CaGa2As2 (P2/m) was studied in DFT-HSE06, where its calculated minimum direct energy gap equals 1.05 eV and its calculated SOC-corrected band gap equals 1.05 eV. Within DFT-HSE06, BaSrHfO4 (I4mm) is found to have a calculated minimum direct energy gap of 5.33 eV, a calculated SOC-corrected band gap of 5.20 eV and a calculated direct band gap with SOC of 5.27 eV.